At the LDA level, GeBi2Sb2S7 (P-3m1) shows a unit cell volume (Z = 1) of 273.6 Å³.
According to PET-OMat-S (machine-learned potential), LaAgTe (P4/nmm) has a unit cell volume (Z = 2) of 177.6 Å³.
According to PBEsol, Sr4ZnIn (P4/mmm) has a unit cell volume (6 atoms) of 222.2 Å³.
At the HSE06 level, Li2SnS3 (Cc) shows a unit cell volume (24 atoms) of 531.1 Å³.
At the r²SCAN level, GeSi2O6 (C2/c) shows a unit cell volume (36 atoms) of 502.9 Å³ and a volume per atom of 13.97 Å³.
At the PBEsol level, Sc3GaAlN5 (I4mm) shows a unit cell volume of 208.3 Å³ and a number of formula units Z of 2.
According to r²SCAN, LiCaBi (Pnma) has a unit cell volume of 312.4 Å³, a number of formula units Z of 4 and a volume per atom of 26.03 Å³.
According to r²SCAN, SrPdMnSi2 (F222) (remark: doubtful) has a unit cell volume of 373.3 Å³ and a number of formula units Z of 4.
According to r2SCAN+U+rVV10, NiO(OH) (nickel oxyhydroxide) (Cm) has a unit cell volume (Z = 2) of 64.72 Å³.
According to r2SCAN+rVV10, LiCdAl3As4 (P-43m) has a unit cell volume (Z = 1) of 198.2 Å³ and a volume per atom of 22.02 Å³.
According to r²SCAN, Er2Mg2Ru (I4/mmm) has a unit cell volume of 231.4 Å³ and a number of formula units Z of 2.
At the r²SCAN level, Bi2Mn2O3Se2 (I4/mmm) shows a unit cell volume of 308.7 Å³ and a number of atoms in the cell of 18.
At the bond-order (force field) level, Cd2SeTe (Pmn21) shows a unit cell volume of 244.7 Å³ and a number of atoms in the cell of 8.
At the PBEsol level, YTaO4 (yttrium tantalate) (Cmmm) shows a unit cell volume of 157.7 Å³, a number of atoms in the cell of 12 and a volume per atom of 13.14 Å³.
At the PBEsol level, GaAl2AsN4 (I-42m) shows a unit cell volume of 189.5 Å³ and a number of atoms in the cell of 16.
According to PET-OMat-S (machine-learned potential), BaMg2Te3 (Immm) has a unit cell volume (Z = 2) of 406.6 Å³.
According to r²SCAN, Al5P2As3 (R3m) has a unit cell volume (hexagonal axes) of 657.7 Å³, a number of formula units Z of 3 and a volume per atom of 21.92 Å³.
At the SevenNet-0 (machine-learned potential) level, Sc2NbVO8 (Amm2) shows a unit cell volume of 340.9 Å³ and a number of formula units Z of 2.
At the AM05 level, Cs2Ag2SeTe (P-6m2) shows a unit cell volume (6 atoms) of 203.2 Å³.
At the PBE level, Al2InGaN2As2 (Cmm2) shows a unit cell volume (16 atoms) of 282.3 Å³ and a volume per atom of 17.65 Å³.
At the r²SCAN level, TaGa2Co (F222) shows a unit cell volume of 227.7 Å³ and a number of atoms in the cell of 16.
At the r2SCAN+rVV10 level, ilmenite-type magnesium metastannate (R-3) shows a unit cell volume (hexagonal axes, 30 atoms) of 335.7 Å³.
According to optB88-vdW, CrCu5 (C2/m) has a unit cell volume (Z = 2) of 146.4 Å³.
According to r²SCAN, Ag2MgSiSeTe3 (Cm) has a unit cell volume of 474.0 Å³, a number of atoms in the cell of 16 and a volume per atom of 29.63 Å³.
At the PET-OMAD-S (machine-learned potential) level, Sn4SSe3 (R-3m) shows a unit cell volume (hexagonal axes) of 614.5 Å³, a number of formula units Z of 3 and a volume per atom of 25.61 Å³.
At the PET-OMAD-S (machine-learned potential) level, Mg3Zn3S5Se (P3m1) shows a unit cell volume of 204.4 Å³ and a number of atoms in the cell of 12.
At the LDA level, wurtzite zinc oxide (P63mc) shows a unit cell volume (4 atoms) of 45.49 Å³ and a volume per atom of 11.37 Å³.
According to HSE06, YPd2Sn (Fm-3m) has a unit cell volume (16 atoms) of 307.8 Å³ and a volume per atom of 19.24 Å³.
According to r²SCAN, Zr2InSn3 (C2) has a unit cell volume of 274.8 Å³ and a number of formula units Z of 2.
According to r²SCAN, Zn2InN (R-3m) has a unit cell volume (hexagonal axes) of 196.0 Å³ and a number of formula units Z of 3.
At the PBEsol level, FePt2Ni (Pmmm) shows a unit cell volume of 52.46 Å³ and a number of atoms in the cell of 4.
At the LDA level, BN (P-6m2) shows a unit cell volume of 34.00 Å³, a number of atoms in the cell of 4 and a volume per atom of 8.500 Å³.